Calculated properties

According to DFT-PBEsol, Sr$_{3}$P$_{14}$ (P2$_{1}$/c) (temperature: 300) has a lattice thermal conductivity in its best direction at 300 K by the Boltzmann equation in PBEsol of 1.09 W/(m K), a mean lattice thermal conductivity with one isotope of each element at 300 K by the Boltzmann equation in PBEsol of 0.83 W/(m K), a share of the heat-carrying phonons' scattering that is by four-phonon collisions at 300 K by the Boltzmann equation in PBEsol of 9.4 %, a free path beyond which half of the heat is carried at 300 K by the Boltzmann equation in PBEsol of 9.9 nm, a lattice thermal conductivity along a at 300 K by the Boltzmann equation in PBEsol of 1.08 W/(m K) and a lattice thermal conductivity along b at 300 K by the Boltzmann equation in PBEsol of 0.66 W/(m K).